Computed values

compound & space group & functional & remark & result \\
\hline
Cr₃FeCo₄ & I4/mmm, #139 & DFT (r2SCAN) & doubtful: the cell isn't fully relaxed & volume of the conventional unit cell (Z = 2) 186.1 Å³ \\
Hf₂Ti₂Al₃ & P6/mmm, #191 & DFT (r2SCAN) & - & cell volume (Z = 1) 124.8 Å³ \\
Ga₂GeSe & I4̄2d, #122 & BEEF-vdW & - & volume of the unit cell 407.8 Å³; number of formula units Z 4 \\
CaPbO₂S & P4mm, #99 & LAK & - & conventional cell volume (5 atoms) 96.46 Å³ \\
NbSi₂ (niobium disilicide) & P6/mmm, #191 & DFT (r2SCAN) & - & volume of the unit cell (3 atoms) 43.64 Å³ \\
Cu2CoSiO5 & C2/m & r2SCAN+U & - & unit cell volume 425.5 Å³; number of atoms in the cell 36; volume per atom 11.82 Å³ \\
Ba₃GeS₄ & Pm3̄m, #221 & DFT (PBEsol) & - & conventional cell volume (Z = 1) 237.3 Å³; volume per atom 29.66 Å³ \\
SnPb₃STeSe₂ & Pmm2, #25 & PET-OMat-S (machine-learned potential) & - & cell volume 244.3 Å³; number of formula units Z 1 \\
Mg₂HfAs & P3, #143 & r2SCAN+rVV10 & - & cell volume V (Z = 18) 1539 Å³ \\
BiCoGeO₅ & Pbam, #55 & r2SCAN+U+rVV10 & - & volume of the unit cell 403.8 Å³; number of atoms in the cell 32 \\
TaMoN & Cm & r2SCAN+D3(BJ) & - & cell volume V (Z = 2) 75.08 Å³; volume per atom 12.51 Å³ \\
ZrNiSi₂ & Cmcm, #63 & DFT (PBEsol) & - & unit cell volume (16 atoms) 229.6 Å³ \\
BaAlSn & P6̄m2, #187 & PET-MAD-S 1.6 (machine-learned potential) & - & unit-cell volume (Z = 1) 97.46 Å³; volume per atom 32.49 Å³ \\
Ba₂YNi₃O₇ & Pmmm, #47 & DFT (r2SCAN) & - & cell volume 168.3 Å³; number of atoms in the cell 13 \\
CoRuCu & P3m1, #156 & MACE-MPA-0 (machine-learned potential) & - & unit cell volume 37.36 Å³; number of formula units Z 1 \\
LiCaSb & P4/nmm & DFT (PBE) & - & unit cell volume (6 atoms) 151.1 Å³ \\